Simulation summary

Formula, Space group, Theory, Result
HfSTe, "F-43m, no. 216", DFT (LDA), unit cell volume (48 atoms) 1242 Å³; volume per atom 25.87 Å³
Ba2Pt4GaGe3, "P-4m2, no. 115", DFT (r2SCAN), unit cell volume 209.4 Å³; number of atoms in the cell 10
Pb6CdTe7, "I4/mmm, no. 139", GFN1-xTB (tight binding), unit cell volume 842.9 Å³; number of formula units Z 2; volume per atom 30.10 Å³
Ba8Ag2As2Se3S, "P-4m2, no. 115", DFT (r2SCAN), unit cell volume 597.8 Å³; number of formula units Z 1
Nb3Si, "Pm-3m, no. 221", DFT (r2SCAN), unit cell volume 67.89 Å³; number of formula units Z 1; volume per atom 16.97 Å³
PdAu3, "Pmm2, no. 25", PET-OMat-S (machine-learned potential), unit cell volume 69.10 Å³; number of formula units Z 1; volume per atom 17.28 Å³
Ir2Zn3Sn5, "P4/mmm, no. 123", DFT (r2SCAN), unit cell volume (10 atoms) 201.2 Å³
Mo2Cu3Ag3, "Amm2, no. 38", DFT (r2SCAN), unit cell volume 238.7 Å³; number of formula units Z 2
Pd5Te4, "P-3m1, no. 164", r²SCAN+rVV10, unit cell volume (Z = 1) 188.0 Å³
BaGeS2, "Pm, no. 6", AM05, unit cell volume 102.6 Å³; number of atoms in the cell 4
PbZnTe2, P3m1, optB86b-vdW, unit cell volume (4 atoms) 145.3 Å³
Sn4As3, R-3m, DFT (r2SCAN), unit cell volume (hexagonal axes) 533.4 Å³; number of formula units Z 3